Computed values

compound & symmetry & system & functional & result & expt. \\
\hline
SnSe & R-3m & - & HSE06+D3 & density 6.12 g/cm³ & SnSe (orthorhombic, Pnma): density 6.179 g/cm³ (300 K) \\
tetragonal CuPTi & P4/nmm & - & r²SCAN & density 6.02 g/cm³; cohesive energy 4.79 eV/atom; states at Fermi level 0.343 per eV per atom & - \\
AgCuSn2 & P-3m1 & - & MACE-MPA-0 (machine-learned potential) & lowest optical phonon at the zone centre (negative if imaginary) 77.71 cm⁻¹ & - \\
NbReS4 & - & 2D sheet & HSE06@PBE & ionization energy 6.01 eV & - \\
La2ZnPtO6 & P21/c & - & r²SCAN & density 8.34 g/cm³; energy above competing phases -35 meV/atom; cohesive energy 5.66 eV/atom & - \\
alpha-quartz silicon dioxide & P3121 & biaxially strained by -2.4% in the (0001) plane & PBEsol & lowest optical phonon at the zone centre (negative if imaginary) 130.2 cm⁻¹; mean lattice thermal conductivity at 300 K 7.373 W/(m K); lattice thermal conductivity across the c axis at 300 K 5.375 W/(m K); lattice thermal conductivity along the c axis at 300 K 11.37 W/(m K); mean lattice thermal conductivity at 300 K with a single isotope of each element 7.389 W/(m K) & unstrained SiO2 (quartz, P3121): thermal conductivity 7.8 W/(m K) (polycrystalline average), thermal conductivity 6.7 W/(m K) (single crystal, in the basal plane, 298 K), thermal conductivity 12 W/(m K) (along c, normal conditions) \\
orthorhombic yttrium sesquisulfide & Pnma & - & r²SCAN & magnetic moment 0.00 μB per atom & - \\
tetragonal gallium(III) antimonide & I-4m2 & - & r2SCAN+rVV10 & width of the hyperbolic range of photon energy 0.00 eV; chroma C* 1; lightness L* 90; redness a* -1; yellowness b* 0.00; least plasma energy over polarisations 8.47 eV & - \\
tetragonal F2LiNTh & I41/amd & - & r2SCAN+rVV10 & density 7.34 g/cm³; energy above competing phases 79 meV/atom; cohesive energy 6.02 eV/atom & - \\
tetragonal lanthanum oxide chloride & P4/nmm & - & r2SCAN+D4 & calculated least direct gap 4.54 eV & - \\
NbNiP2 & Pnma & - & r²SCAN & density 6.46 g/cm³; cohesive energy 5.27 eV/atom; states at Fermi level 0.31 per eV per atom & density 6.25 g/cm³ (orthorhombic, directly measured density) \\
cubic B4P3Si & P-43m & - & PBEsol & logarithmic mean energy of the phonons that couple 50.0 meV; London penetration depth without defects 50 nm; coherence length without defects 138 nm; spread of the superconducting gap over the Fermi surface 21 %; product of λ and the phonons' mean square energy 2106 meV² & - \\
tetragonal Mg2S4Si & I-42m & - & r2SCANh & calculated band gap 4.76 eV & - \\
trigonal CF2Y2 & P-3m1 & - & the Bethe-Salpeter equation (on r2SCAN's bands) & binding energy of the lowest singlet exciton by the Bethe-Salpeter equation 0.274 eV; height of the first bright exciton above the lowest singlet 7 meV; total oscillator strength of the first bright exciton 2.88 per nm³; best-polarised oscillator strength of the first bright exciton 4.3 per nm³; height of the lowest singlet exciton above the lowest triplet 55.1 meV & - \\
hexagonal CsLaO2 & P63/mmc & - & r²SCAN & static dielectric constant 20.2 & - \\
hexagonal BaS8Ti6 & P-6 & - & r²SCAN & formation energy -1.73 eV per atom & - \\